Calculated properties

With PBEsol+DMFT at 600 K with a fixed double counting, we obtain for AlNb$_4$C$_3$ MAX phase a minimum of the magnetic-ion character at the VBM and at the CBM (DMFT, 0 if gapless or if the gap is set by a wide band) of 0.00 %.
Calculations on AlAg$_2$Mg$_3$ (P4/mmm) with DFT-r2SCAN yield an imaginary part of the dielectric constant due to interband transitions at 0.5 eV of 105, an imaginary part of the dielectric constant due to interband transitions at 0.75 eV of 40, an imaginary part of the dielectric constant due to interband transitions at 1 eV of 43, an imaginary part of the dielectric constant due to interband transitions at 1.25 eV of 45, an imaginary part of the dielectric constant due to interband transitions at 1.5 eV of 46 and an imaginary part of the dielectric constant due to interband transitions at 2 eV of 18.
Calculations on ordered MoSi$_{0.5}$Ge$_{0.5}$ (Cmmm) with WC yield a theoretical electronic band gap of 0.00 eV.
With DFT-r2SCAN, we obtain for AgCoV$_4$ (P4/mmm) (constrained to the Ti$_4$CoAg lattice) a lowest ω$_{opt}$(Γ) (< 0 if imaginary) of -122.2 cm^-1.
With DFT-r2SCAN, we obtain for ScGa (I41/amd) a N(E$_F$) of 0.72 per eV per atom.
Calculations on SnCu$_4$Sb (P4/mmm) with PET-OMat-S (machine-learned potential) yield a lowest ω$_{opt}$(Γ) (< 0 if imaginary) of 30.10 cm^-1.
Calculations on Sn$_2$Mn$_2$Ba (I4/mmm) with DFT-r2SCAN yield a d ln μ/d ln V of the magnetic moment μ of 0.31 and a bulk modulus −V(∂P/∂V) of 48.9 GPa.
With r2SCAN + SOC, we obtain for YNaGe$_2$Br$_8$ (P$\bar{1}$) a SOC-induced valence-band spin splitting of 0.00 meV, a coefficient α of the SOC-induced valence-band spin splitting of 0.00 eV Å, a conduction-band spin splitting of 0.00 meV and a coefficient α of the linear-in-k spin splitting in the conduction band of 0.00 eV Å.
With r2SCAN with HSE06 band edges, we obtain for Na on CdTe(001) (remark: this method failed a lab check: a barrier's change between two contacts on one III–V crystal; this method failed a lab check: a barrier's change between two nitrides or other such compounds on Si or Ge) a barrier height Φ$_{Bn}$ of -0.470 eV and a barrier height Φ$_{Bp}$ of 1.71 eV.
With DFT-r2SCAN, we obtain for InTa$_2$C (P6$_3$/mmc) a N_5d(E$_F$) of Ta in states/(eV·Ta atom) of 0.68, a N_5s(E$_F$) of In in states/(eV·In atom) of 0.005, a N_5p(E$_F$) of In in states/(eV·In atom) of 0.12 and a N_2p(E$_F$) of C in states/(eV·C atom) of 0.062.
With DFT-r2SCAN, we obtain for La2IrAgAl (P21/m) a bulk modulus B$_0$ of 59 GPa.
Calculations on amorphous Sn80Si12Zn8 oxide with r2SCAN+rVV10 (remark: a learned potential made the glass; this method failed its lab check; its conductivities tend to be low) yield a κ$_{AF}$ at 300 K of 0.738 W m⁻¹ K⁻¹ and a thermal diffusivity a (T = 300 K) of 0.307 mm²/s.